Simulation summary

| formula | space group | functional | result |
|---|---|---|---|
| orthorhombic LuInO3 | Pnma, No. 62 | PBE+D3 | conventional cell volume (Z = 4) 261.4 Å³ |
| cubic Na2MgF4 | Fd-3m, No. 227 | r2SCAN | unit cell volume (56 atoms) 719.0 Å³ |
| orthorhombic Si2ZrTiO8 | Imm2, No. 44 | MACE-MPA-0 (machine-learned potential) | unit cell volume 239.3 Å³; number of formula units Z 2; volume per atom 9.972 Å³ |
| tetragonal HfSiSe4 | I41/amd, No. 141 | HSE06 | volume of the unit cell 582.8 Å³; number of atoms in the cell 24; volume per atom 24.28 Å³ |
| cubic Sc2PtGe | Fm-3m, No. 225 | r2SCAN | cell volume V (16 atoms) 293.6 Å³ |
| cubic GeHfO4 | F-43m, No. 216 | PBEsol | unit cell volume (Z = 4) 617.1 Å³ |
| hexagonal calcium selenide | P63/mmc, No. 194 | HSE06 | cell volume V (Z = 2) 128.5 Å³; volume per atom 32.12 Å³ |
| face-centered cubic palladium | - | AM05 | cell volume 58.18 Å³; number of atoms in the cell 4; volume per atom 14.54 Å³ |